Computed values

Ga3Al2P3Sb2 in R3m; PET-OMat-S (machine-learned potential); volume of the unit cell (hexagonal axes): 731.4 Å³; number of formula units Z: 3; volume per atom: 24.38 Å³
GaSbTe in R-3m, No. 166; r2SCAN+rVV10; conventional cell volume (hexagonal axes, Z = 6): 578.5 Å³
CaN in C2/m; DFT (r2SCAN); cell volume V: 280.8 Å³; number of formula units Z: 8; volume per atom: 17.55 Å³
LiCu2S2 in I-42d, No. 122; DFT (r2SCAN); unit cell volume: 307.4 Å³; number of atoms in the cell: 20; volume per atom: 15.37 Å³
MoV2TaC4 in R3m, No. 160; DFT (r2SCAN); conventional cell volume (hexagonal axes, 24 atoms): 236.8 Å³; volume per atom: 9.866 Å³
Bi4Nb10WTcO36 in P-1, No. 2; DFT (r2SCAN); unit-cell volume: 666.6 Å³; number of atoms in the cell: 52
Mg2ZnCdTe4 in Pm, No. 6; DFT (PBEsol); unit cell volume (8 atoms): 257.1 Å³
RbKGdTaO5 in P4/nmm, No. 129; DFT (r2SCAN); volume of the conventional unit cell (18 atoms): 298.4 Å³